DFT results

formula  symmetry  system  functional  remark  result
rhombohedral SrCa8As6  R-3  V_As  DD-RSH-CAM  further charges may be stable  charge-state transition level (1+/2+) referenced to the VBM 0.78 eV; charge-state transition level (1+/2+) under the CBM 1.55 eV
A-type lanthanum oxide  -  Al_La–N_O pair  r²SCAN  -  charge-state transition level (2+/4+) referenced to the VBM 1.08 eV; charge-state transition level (1−/2+) referenced to the VBM 1.53 eV
trigonal palladium thiophosphate (Pd3P2S8)  P-3m1  S_i  HSE  -  charge-state transition level (1+/2+) referenced to the VBM 0.08 eV; charge-state transition level (1+/2+) under the CBM 2.51 eV; charge-state transition level (0/1+) referenced to the VBM 0.51 eV; charge-state transition level (0/1+) under the CBM 2.08 eV; charge-state transition level (1−/0) referenced to the VBM 2.40 eV; charge-state transition level (1−/0) under the CBM 0.20 eV
delta′-strontium metasilicate  -  Sr_i  r²SCAN with HSE06 band edges  further charges may be stable  charge-state transition level (1+/2+) referenced to the VBM 4.88 eV; charge-state transition level (1+/2+) under the CBM 1.62 eV; charge-state transition level (0/1+) referenced to the VBM 4.88 eV; charge-state transition level (0/1+) under the CBM 1.62 eV
Pb4O(BO3)(PO4)  P21/c  N on O's site, site 4e at 0.21 0.72 0.16  r²SCAN with HSE06 band edges  further charges may be stable  charge-state transition level (1+/3+) referenced to the VBM 0.86 eV; charge-state transition level (1+/3+) under the CBM 3.05 eV; charge-state transition level (0/1+) referenced to the VBM 1.03 eV; charge-state transition level (0/1+) under the CBM 2.88 eV; charge-state transition level (1−/0) referenced to the VBM 1.24 eV; charge-state transition level (1−/0) under the CBM 2.67 eV
trigonal yttrium fluoride (YF3)  P-3c1  Zr_Y  r²SCAN with HSE06 band edges  -  charge-state transition level (3−/2−) referenced to the VBM 8.85 eV; charge-state transition level (3−/2−) under the CBM 1.17 eV
cubic In3AlP4  P-43m  Mn_In  r²SCAN with HSE06 band edges  -  charge-state transition level (0/1+) referenced to the VBM 0.02 eV; charge-state transition level (0/1+) under the CBM 1.98 eV; charge-state transition level (1−/0) referenced to the VBM 0.61 eV; charge-state transition level (1−/0) under the CBM 1.40 eV
a-Si33.33O66.67  -  Fe_i, site-to-site average  r²SCAN  the same calculation in HSE06 failed its lab check; a learned potential made the glass  charge-state transition level (1+/2+) referenced to the VBM 2.02 eV; charge-state transition level (0/1+) referenced to the VBM 3.83 eV
rhombohedral MgCdTe2  R3m  Cd_Te, at (0, 0, 0.88), Wyckoff 3a  r²SCAN+rVV10 with HSE06 band edges  -  charge-state transition level (1+/2+) referenced to the VBM 0.99 eV; charge-state transition level (1+/2+) under the CBM 1.23 eV; charge-state transition level (0/1+) referenced to the VBM 1.02 eV; charge-state transition level (0/1+) under the CBM 1.19 eV; charge-state transition level (1−/0) referenced to the VBM 1.96 eV; charge-state transition level (1−/0) under the CBM 0.26 eV
tetragonal BeCN2  I-42d  Li_Be  r²SCAN with HSE06 band edges  further charges may be stable  charge-state transition level (1−/0) referenced to the VBM 1.33 eV; charge-state transition level (1−/0) under the CBM 4.47 eV
MgZnS2  P-4m2  Al on Zn's site  r²SCAN with HSE06 band edges  -  charge-state transition level (0/1+) referenced to the VBM 3.75 eV; charge-state transition level (0/1+) under the CBM 0.06 eV
monoclinic RbZn4(BO3)3  P2/c  V_B, Wyckoff 2f, x = 0.5, y = 0.65, z = 0.25  r²SCAN with HSE06 band edges  further charges may be stable  charge-state transition level (2−/1−) referenced to the VBM 2.86 eV; charge-state transition level (2−/1−) under the CBM 1.91 eV; charge-state transition level (3−/2−) referenced to the VBM 2.99 eV; charge-state transition level (3−/2−) under the CBM 1.77 eV
Dy<sub>3</sub>CuGeSe<sub>7</sub>  P6<sub>3</sub>, #173  antisite Cu on the Dy sublattice  DD-RSH-CAM  further charges may be stable; 4f levels left out  charge-state transition level (2−/1−) referenced to the VBM 1.57 eV; charge-state transition level (2−/1−) under the CBM 0.71 eV
trirutile magnesium tantalate  -  Ta_i  DD-RSH-CAM  further charges may be stable  charge-state transition level (1−/0) referenced to the VBM 4.93 eV; charge-state transition level (1−/0) under the CBM 0.62 eV
orthorhombic HoCuS2  Pnma  V_Cu  r²SCAN with HSE06 band edges  4f levels left out  charge-state transition level (1−/0) referenced to the VBM 0.05 eV; charge-state transition level (1−/0) under the CBM 2.58 eV
tetragonal Cd3BeTe4  I-42m  I_Te  r²SCAN+rVV10 with HSE06 band edges  -  charge-state transition level (1−/1+) referenced to the VBM 1.94 eV; charge-state transition level (1−/1+) under the CBM 0.12 eV